Simulation summary

DFT-PBEsol run on monoclinic OsInO₄ (P2₁/c) finished: mean In–neighbor distance (6 nearest neighbors) = 2.171 Å